formula  space group  method  result
Al$_{2}$GaTi$_{2}$  P4/m  r²SCAN  minimum titanium–gallium bond distance d$_{min}$ 2.66 angstrom; smallest aluminum–aluminum separation d$_{min}$ 2.68 angstrom; minimum gallium–aluminum bond distance d$_{min}$ 2.76 angstrom
AgVTeO5  P21/c  r²SCAN  minimum vanadium–oxygen bond distance d$_{min}$ 1.65 angstrom; minimum tellurium–oxygen bond distance d$_{min}$ 1.92 angstrom; minimum silver–oxygen bond distance d$_{min}$ 2.36 angstrom